| formula | symmetry | system | theory | result |
|---|---|---|---|---|
| HfZr3N2 | P-3m1, no. 164 | (10-12) slab | r2SCAN meta-GGA | surface energy 2.10 J/m2 |
| PdAu2F6 | P-1, no. 2 | - | HSE06 + spin-orbit coupling | Seebeck coefficient α (undoped, direction of maximum σ, T = 900 K) -1040 μV K⁻¹; Seebeck coefficient S of the undoped material at 900 K along the axis of second-highest conductivity -594 μV K⁻¹; thermoelectric power of the undoped crystal along its least conducting principal axis at 900 K -89 μV K⁻¹ |
| AcScPd2Ga2 | P-3m1, no. 164 | - | r2SCAN meta-GGA | bandwidth of hyperbolic dispersion 0.00 eV; interband ε_2 averaged over 800–2500 nm 37 |
| Co2GaAl | P4/mmm, no. 123 | - | r2SCAN meta-GGA | ρλ along the worst axis 21.1 ×10⁻¹⁶ Ω m² |